According to DFT (PBEsol), AgFeS2 (space group P6_3/mmc) has a DOS spin polarization near E_F of -90.64 % and a largest atomic spin magnetic moment of 0.899 μ_B.

According to r2SCAN meta-GGA, Cs2Sn(IO3)6 (space group R-3) has a shear modulus G of 19.5 GPa, a modulus of elasticity of 46.5 GPa, a ν of 0.19, a crystallographic density D_x of 5.05 g/cm3, a bulk modulus (K) of 25.0 GPa and a universal anisotropy factor A_U of 0.38.